Task: estimate the r²SCAN+rVV10 result for FeSb2 (space group Pnnm).
Answer: unit cell volume 124.4 Å³, number of formula units Z 2 and volume per atom 20.73 Å³

Task: estimate the PBE0 result for Li2Si3B2O10 (space group C2, monoclinic).
Answer: unit cell volume (Z = 4) 692.2 Å³

Q: What does PBE give for Sc2In2AlN5 (space group Imm2)?
A: The unit cell volume is 232.0 Å³ and the number of formula units Z is 2.

Task: estimate the PBEsol result for Pb2CdS3 (space group Immm).
Answer: unit cell volume (Z = 2) 283.2 Å³